r²SCAN predicts that Sc4IrPt2 in R-3m has a calculated energy gap including spin-orbit interaction of 0.00 eV.

rVV10 predicts that C3H20N4Se10 in Fmm2 (at the lattice parameters of C3H20N4S10) (remark: doubtful) has a hole conductivity effective mass (directional harmonic mean) of 2.251 m₀.

HSEsol predicts that SrSm2Se4 in I-42d has a density of 6.76 g/cm³ and an energy above the lowest-energy combination of other phases of 6 meV atom⁻¹.

HSE predicts that Y3Bi5O12 in I-43m has a calculated band gap of 3.89 eV.

r²SCAN gives Sr3FeN3 in P63/m (remark: without LO-TO splitting) a highest-frequency Γ mode without LO–TO splitting of 745 cm^-1.

r²SCAN predicts that SnS2 in I-42d has a volume per atom of 28.8 Å3/atom.

r2SCAN + SOC gives SrMg2ZnF8 in Cmmm a VB spin splitting of 0.00 meV, a valence-band spin-splitting strength α_v of 0.00 eV Å, a SOC-induced conduction-band spin splitting of 0.00 meV and a conduction-band spin-splitting constant α of 0.00 eV Å.

r²SCAN predicts that K4NaMg3F12 in Im-3m has a shortest Mg–F distance of 1.90 Å, a shortest Na–F distance of 2.16 Å and a shortest K–F distance of 2.87 Å.

HSE gives Ba2MgC6O6N6 in R-3 a calculated lowest direct bandgap of 5.70 eV and a calculated energy gap including spin-orbit interaction of 5.70 eV.

r2SCANh predicts that In4SeS5 in Pmmn has a volume per atom of 24.6 Å3/atom.

r²SCAN gives Ti6GaN in R-3 a volume per atom of 15.2 Å3/atom.

r2SCAN+rVV10 predicts that Hg2Sb3I in C2/c has an E_above_hull of 0.0 meV atom⁻¹, an E_coh per atom of 2.01 eV per atom, a density of 7.61 g/cm³ and a ΔE_f with SOC of -0.123 eV per atom.

r²SCAN predicts that Cu2As in P4/nmm has a L* of 64, a color coordinate a* of 18, a CIELAB b* of -22 and a chroma in the CIE L*a*b* colour space of 29.

r2SCAN+rVV10 shifted to the HSE06 gap predicts that Rb2PbHgCl6 in R-3 has a n_o(589 nm) of 2.02 and a c-axis refractive index at 589 nm of 1.97.

r2SCAN+rVV10 predicts that SnH2F2 in P21 has an in-plane conduction-band effective mass of 0.78 m₀, a m*_DOS (electrons) of 0.85 m₀, an effective density of states at the conduction band edge at room temperature of 2e+19 per cm³, an energy separation to the next conduction band of 0.22 eV, a m_h* of 1.5 m₀ and a hole mass m_h along the layers of 1.6 m₀.

r2SCAN+rVV10 and r2SCAN gives TlErTe2 in R-3m an electron Fröhlich parameter α_e of 1.50, an electron polaron binding energy E_p of 24 meV, an electron-polaron mass m_pol of 0.70 m₀, a dimensionless Fröhlich hole–phonon coupling constant of 0.846, an E_b (hole polaron) of 13 meV and a polaron mass for holes of 0.24 m₀.

HSE predicts that Zr4Co4Si7 in I4/mmm has a calculated band gap of 0.00 eV.

r²SCAN predicts that a neutral Ag vacancy in PdAg2F5 in P-1 (32-atom cell, from the pure elements) has a formation energy of 0.70 eV.

r2SCAN+U gives a random alloy of Ti0.5V3.5O7 in P1 an E_f of -2.62 eV per atom.

r²SCAN predicts that ScTiPt2 in Cmcm has a calculated band gap of 0.00 eV.

r²SCAN predicts that Ge2PoO6 in P-31m has a m_e* of 0.74 m₀.

r²SCAN predicts that Hf5W in P4/mmm has a density of 14.09 g/cm³, an avg. NN distance r_NN of 2.983 Å, a lattice parameter a of 3.310 Å, a lattice parameter c of 11.58 Å and a mean first-shell distance at the Hf site of 3.163 Å.

r²SCAN gives LaCoGe2 in Cmcm an average phonon frequency of the La atoms of 111 cm^-1, an average phonon frequency of the Co atoms of 178 cm^-1 and an average phonon frequency of the Ge atoms of 153 cm^-1.

r2SCAN + SOC gives Nb3Fe in Pm-3n a m_L(Fe) with spins along the a direction of 0.050 μB.

r2SCAN + SOC predicts that Cu3NbTe3S in R3m (remark: The undoped crystal's own electrons and holes change the coefficient by 10 μV/K or more up to 10¹⁸ per cm³ at 900 K, and the second set's often at heavier doping and lower temperature too. Those values hang on the gap, and on giving electrons and holes the same relaxation time. r2SCAN usually makes a gap too narrow. HSE06 gives these bands a gap of 1.39 eV) has a Seebeck coefficient S of the undoped material at 600 K of 322 μV/K and a Seebeck coefficient S of the undoped material at 900 K of 236 μV/K.

HSE predicts that the (1 0 -1) FeMo2S4 surface in C2/c (top layer 2 S, then S, from the bulk band edges) has a surface electron affinity (EA) of 4.00 eV.

r²SCAN gives Na3Ca2TcO6 in C2/m a total magnetic moment per atom of 0.17 Bohr magnetons per atom.

r2SCAN+SOC predicts that the (1 1 0) Y5PtAu4 surface in P4/mmm (10.0 Å thin film) (remark: doubtful: it includes the strain energy of another functional's geometry) has a surface energy of 1.08 J/m^2.

r2SCAN+rVV10 predicts that Ce4RuAt5 in C2/m has an EFG V_zz (Ru) of 14.2 ×10²¹ V/m², a Ru quadrupolar asymmetry parameter η_Q of 0.31, a Ru quadrupolar coupling magnitude of 158 MHz and a maximum ruthenium nuclear quadrupole resonance (NQR) frequency of 46.6 MHz.

EAM (force field) gives CoCu6 in R-3 a volume per atom of 11.7 Å3/atom.

r2SCAN+U+rVV10 gives CrSiF6·4H2O in P21/c a mean atoms-in-molecules (AIM) charge on Cr of 1.58 e, a mean atoms-in-molecules (AIM) charge on H of 0.65 e, a mean atoms-in-molecules (AIM) charge on Si of 3.41 e, a mean atoms-in-molecules (AIM) charge on O of -1.25 e and a mean atoms-in-molecules (AIM) charge on F of -0.86 e.

r²SCAN predicts that VPtS4 in P2/m has a total magnetic moment per atom of 0.18 Bohr magnetons per atom.